Calculated properties

Calculations on tetragonal Y2NiSiS6 (P4/mmm) with r2SCAN meta-GGA yield a conventional cell volume of 184.9 Å³ and a number of formula units Z of 1.

With DFT (PBEsol), we obtain for triclinic BaVSn2F8 (P-1) a unit-cell volume (12 atoms) of 191.2 Å³.